r2SCAN+rVV10 predicts that CsMnZrSe3 (#63) has a Mn quadrupolar coupling constant CQ (absolute value) of 25.8 MHz, a highest-frequency Mn NQR line of 7.72 MHz, a principal EFG component Vzz at the Zr site of 1.70 ×10²¹ V/m², a ηQ(Zr) of 0.17, a Zr quadrupolar coupling constant CQ (absolute value) of 7.24 MHz and a highest-frequency Zr NQR line of 2.16 MHz.
DFT-r2SCAN predicts that SrGaSn3 (#12) has a Ga quadrupolar coupling constant CQ (absolute value) of 16.8 MHz and a highest-frequency Ga NQR line of 8.46 MHz.
r2SCAN+rVV10 gives Ca2InSbAs (#11) a Sb quadrupolar coupling constant CQ (absolute value) of 398 MHz, a highest-frequency Sb NQR line of 114 MHz, a principal EFG component Vzz at the As site of 13.0 ×10²¹ V/m², a ηQ(As) of 0.40, an As quadrupolar coupling constant CQ (absolute value) of 97.5 MHz and a highest-frequency As NQR line of 50.0 MHz.
DFT-r2SCAN gives Ba2Ag6Ga3 (#189) a Ga quadrupolar coupling constant CQ (absolute value) of 4.09 MHz and a highest-frequency Ga NQR line of 2.22 MHz.
DFT-r2SCAN gives Sc3MgIn4 (I4/mmm) an In quadrupolar coupling constant CQ (absolute value) of 233 MHz and a highest-frequency In NQR line of 37.4 MHz.
r2SCAN+rVV10 gives TaO2Br (Cmcm) a Br quadrupolar coupling constant CQ (absolute value) of 195 MHz and a highest-frequency Br NQR line of 98.9 MHz.
r2SCAN+rVV10 gives Rb2BaGeBr6 (#14) a Ba quadrupolar coupling constant CQ (absolute value) of 8.90 MHz, a highest-frequency Ba NQR line of 4.45 MHz, a principal EFG component Vzz at the Ge site of 0.86 ×10²¹ V/m², a ηQ(Ge) of 0.18, a Ge quadrupolar coupling constant CQ (absolute value) of 4.08 MHz and a highest-frequency Ge NQR line of 0.678 MHz.
DFT-r2SCAN predicts that CaLaNi2Ga4 (#38) has a La quadrupolar coupling constant CQ (absolute value) of 61.3 MHz and a highest-frequency La NQR line of 12.2 MHz.
DFT-r2SCAN predicts that HfTi4In (#65) has an In quadrupolar coupling constant CQ (absolute value) of 127 MHz and a highest-frequency In NQR line of 21.2 MHz.
DFT-r2SCAN predicts that Ta4NiGa (P4/mcc) has a Ni quadrupolar coupling constant CQ (absolute value) of 30.0 MHz, a highest-frequency Ni NQR line of 15.0 MHz, a principal EFG component Vzz at the Ga site of 5.00 ×10²¹ V/m², a ηQ(Ga) of 0.00, a Ga quadrupolar coupling constant CQ (absolute value) of 20.7 MHz and a highest-frequency Ga NQR line of 10.3 MHz.
r2SCAN+rVV10 gives Ba2PdAg3Bi4 (#115) a Pd quadrupolar coupling constant CQ (absolute value) of 10.5 MHz and a highest-frequency Pd NQR line of 3.16 MHz.
DFT-r2SCAN gives LaCoGa (#12) a Co quadrupolar coupling constant CQ (absolute value) of 90.3 MHz, a highest-frequency Co NQR line of 19.2 MHz, a principal EFG component Vzz at the Ga site of -8.49 ×10²¹ V/m², a ηQ(Ga) of 0.99, a Ga quadrupolar coupling constant CQ (absolute value) of 35.1 MHz and a highest-frequency Ga NQR line of 20.2 MHz.
DFT-r2SCAN predicts that Ti2MnNiRh2Al2 (#115) has a Mn quadrupolar coupling constant CQ (absolute value) of 8.66 MHz, a highest-frequency Mn NQR line of 2.60 MHz, a principal EFG component Vzz at the Ni site of -0.53 ×10²¹ V/m², a ηQ(Ni) of 0.00, a Ni quadrupolar coupling constant CQ (absolute value) of 2.07 MHz and a highest-frequency Ni NQR line of 1.04 MHz.
r2SCAN+rVV10 predicts that BaPaTaS6 (#163) has a S quadrupolar coupling constant CQ (absolute value) of 4.76 MHz and a highest-frequency S NQR line of 2.68 MHz.
DFT-r2SCAN gives Ru3AlGe2 (P4/mmm) a Ge quadrupolar coupling constant CQ (absolute value) of 3.65 MHz and a highest-frequency Ge NQR line of 0.608 MHz.
DFT-r2SCAN gives Cs2ZrTe3O12 (#166) a Zr quadrupolar coupling constant CQ (absolute value) of 27.4 MHz, a highest-frequency Zr NQR line of 8.21 MHz, a principal EFG component Vzz at the Te site of -18.3 ×10²¹ V/m² and a ηQ(Te) of 0.30.
DFT-r2SCAN predicts that Mn2CoRu (#44) has a Ru quadrupolar coupling constant CQ (absolute value) of 25.6 MHz and a highest-frequency Ru NQR line of 7.26 MHz.
r2SCAN+rVV10 gives C20H12N2O2 (#2) a N quadrupolar coupling constant CQ (absolute value) of 3.16 MHz and a highest-frequency N NQR line of 2.67 MHz.
DFT-r2SCAN predicts that La2Co2SiC (#71) has a Co quadrupolar coupling constant CQ (absolute value) of 40.7 MHz, a highest-frequency Co NQR line of 8.23 MHz, a principal EFG component Vzz at the Si site of -4.32 ×10²¹ V/m², a ηQ(Si) of 0.82, a principal EFG component Vzz at the C site of -3.06 ×10²¹ V/m² and a ηQ(C) of 0.08.
DFT-r2SCAN predicts that Ba2CrTaS6 (#225) has a Cr quadrupolar coupling constant CQ (absolute value) of 0.597 MHz, a highest-frequency Cr NQR line of 0.299 MHz, a principal EFG component Vzz at the Ta site of 0.068 ×10²¹ V/m², a ηQ(Ta) of 0.00, a Ta quadrupolar coupling constant CQ (absolute value) of 5.18 MHz and a highest-frequency Ta NQR line of 1.11 MHz.
DFT-r2SCAN gives Sc2MgIn (#47) a Mg quadrupolar coupling constant CQ (absolute value) of 3.50 MHz, a highest-frequency Mg NQR line of 1.01 MHz, a principal EFG component Vzz at the In site of -13.2 ×10²¹ V/m², a ηQ(In) of 0.80, an In quadrupolar coupling constant CQ (absolute value) of 246 MHz and a highest-frequency In NQR line of 38.8 MHz.
r2SCAN+rVV10 predicts that Ba2HfSe3S (#71) has a Hf quadrupolar coupling constant CQ (absolute value) of 645 MHz, a highest-frequency Hf NQR line of 135 MHz, a principal EFG component Vzz at the S site of -1.10 ×10²¹ V/m², a ηQ(S) of 0.25, a S quadrupolar coupling constant CQ (absolute value) of 1.84 MHz and a highest-frequency S NQR line of 0.931 MHz.
DFT-r2SCAN predicts that Hg3O2Cl2 (#14) has a Cl quadrupolar coupling constant CQ (absolute value) of 10.8 MHz and a highest-frequency Cl NQR line of 6.19 MHz.
DFT-r2SCAN predicts that RbLiCmO3 (#63) has a Li quadrupolar coupling constant CQ (absolute value) of 0.126 MHz and a highest-frequency Li NQR line of 0.063 MHz.